{"compound": "C₁₃H₁₀O₃", "space_group": "P1̄", "method": "HSE", "calculated direct band gap [eV]": 3.73, "calculated E_g^SOC [eV]": 3.73}
{"compound": "Re2OCl8", "space_group": "C2/m", "method": "HSE", "calculated direct band gap [eV]": 1.21}
{"compound": "C₁₄H₁₁FN₂O₃", "space_group": "Cc", "method": "HSE", "calculated direct band gap [eV]": 2.56, "calculated E_g^SOC [eV]": 2.56}
{"compound": "MoCrSr₄O₈", "space_group": "C2/m", "method": "GW (G0W0@r²SCAN)", "calculated direct band gap [eV]": 1.64, "calculated E_g^SOC [eV]": 1.62, "QP weight at the VBM": 0.73, "quasiparticle weight at the conduction band minimum": 0.73}
{"compound": "GdPuCl6", "space_group": "C2", "method": "r²SCAN+rVV10", "calculated direct band gap [eV]": 1.06, "calculated E_g^SOC [eV]": 0.93}
{"compound": "TiGeF₆", "space_group": "P1", "method": "HSE", "calculated direct band gap [eV]": 4.88, "calculated E_g^SOC [eV]": 4.85}
{"compound": "ThSr₂S₄", "space_group": "I4̄2d", "method": "r²SCAN+rVV10", "calculated direct band gap [eV]": 2.53}
{"compound": "Ag2CdSnS4", "space_group": "Pm", "method": "HSE", "calculated direct band gap [eV]": 0.42, "calculated E_g^SOC [eV]": 0.42, "calculated direct gap E_g,dir with spin-orbit coupling included [eV]": 0.42}
{"compound": "C13H11Br2NO3S2", "space_group": "P-1", "method": "HSE", "calculated direct band gap [eV]": 2.52, "calculated E_g^SOC [eV]": 2.49}
{"compound": "indium pyrosilicate (In₂Si₂O₇)", "space_group": "Fd3̄m", "method": "GW (G0W0@r²SCAN)", "calculated direct band gap [eV]": 4.88, "QP weight at the VBM": 0.79, "quasiparticle weight at the conduction band minimum": 0.85, "calculated E_g^SOC [eV]": 4.35, "calculated direct gap E_g,dir with spin-orbit coupling included [eV]": 4.87}
{"compound": "ReCaBa₂O₆", "space_group": "P1̄", "method": "HSE", "calculated direct band gap [eV]": 1.33}
{"compound": "CuBiKBr₆", "space_group": "C2", "method": "HSE", "calculated direct band gap [eV]": 1.98}